DFT results

- monoclinic Sr2GdMoO6 (#14), (010) surface plane: r²SCAN+U (remark: with the H2O and NH3 split) adsorption energy difference (H2O minus NH3) at a metal or metalloid cation site -1.08 eV